cubic barium beryllium selenide (Ba3BeSe4) [I-43m] by r²SCAN+rVV10 → cell volume 458.2 Å³, number of atoms in the cell 16, volume per atom 28.64 Å³
rhombohedral GePb4C5 [R3m] by optB88-vdW → cell volume (hexagonal axes) 528.8 Å³, number of atoms in the cell 30
rhombohedral Ga4Al3NAs6 [R3m] by GFN1-xTB (tight binding) → cell volume (hexagonal axes) 900.0 Å³, number of formula units Z 3
trigonal lithium tin nitride (Li2SnN2) [P-3m1] by MACE-MPA-0 (machine-learned potential) → cell volume (5 atoms) 51.76 Å³
Y2Ir2Ga [Immm] by r²SCAN → cell volume (10 atoms) 201.1 Å³
orthorhombic lead cadmium selenide (PbCdSe2) [Amm2] by r²SCAN+rVV10 → cell volume 211.4 Å³, number of formula units Z 2
rhombohedral iridium vanadium oxide (Ir3VO6) [R3] by CHGNet 0.3.0 (machine-learned potential) → cell volume (hexagonal axes) 328.0 Å³, number of formula units Z 3
Zr3PtC [Pnma] by r²SCAN → cell volume (Z = 4) 358.8 Å³, volume per atom 17.94 Å³
L11 PtCo by r²SCAN → cell volume (hexagonal axes) 80.48 Å³, number of atoms in the cell 6
cubic K3SbSe3 [P213] by r²SCAN+rVV10 → cell volume 915.6 Å³, number of formula units Z 4
tetragonal lithium iron(II) arsenate [I-4] by r²SCAN+U → cell volume (Z = 2) 185.4 Å³
trigonal zinc monosulfide [P3m1] by GGA-PBEsol → cell volume (20 atoms) 384.7 Å³
trigonal TiCoAl intermetallic [P3m1] by GGA-PBE → cell volume (3 atoms) 43.08 Å³
orthorhombic Ba4GeSiS8 [Pmc21] by r²SCAN+rVV10 → cell volume 738.6 Å³, number of formula units Z 2
monoclinic Mg2Sb3As [C2] by HSE → cell volume 349.7 Å³, number of formula units Z 2
cubic cesium lead zinc fluoride (Cs2PbZnF6) [Fm-3m] by GGA-PBE → cell volume (40 atoms) 764.8 Å³
triclinic ZrNO4 [P-1] by r²SCAN+rVV10 → cell volume 864.7 Å³, number of formula units Z 12, volume per atom 12.01 Å³
B2 ScAu by r²SCAN → cell volume (2 atoms) 38.70 Å³, volume per atom 19.35 Å³
monoclinic lead hafnium oxide [P21/c] by r²SCAN → cell volume 303.8 Å³, number of formula units Z 4
hexagonal lithium rhodium silicide (LiRh6Si4) [P-6m2] by GGA-PBEsol → cell volume 152.1 Å³, number of formula units Z 1
Tl2PbNpF8 [I-4m2] by r²SCAN+U → cell volume (24 atoms) 432.7 Å³
triclinic C22H44N2O4 [P-1] by r²SCAN+rVV10 → cell volume (Z = 1) 545.8 Å³
CaAl2Se4 [I-4] by PET-OMat-S (machine-learned potential) → cell volume (14 atoms) 390.5 Å³, volume per atom 27.89 Å³
hexagonal LaIrZn intermetallic [P-6m2] by DFT-LDA → cell volume 62.23 Å³, number of formula units Z 1